First-principles data

r2SCAN gives Al3Ga4PdLa2 [P-4m2] a Pd quadrupolar coupling magnitude of 26.0 MHz and a frequency of the uppermost Pd NQR line of 7.81 MHz. r2SCAN+rVV10 gives BiEu2Ba2SbO [I4mm] a Bi quadrupolar coupling magnitude of 4.87 MHz, a frequency of the uppermost Bi NQR line of 0.811 MHz, a principal EFG component Vzz at the Sb site of -0.45 ×10²¹ V/m², a Sb quadrupolar asymmetry parameter ηQ of 0.00, a Sb quadrupolar coupling magnitude of 5.89 MHz and a frequency of the uppermost Sb NQR line of 1.77 MHz.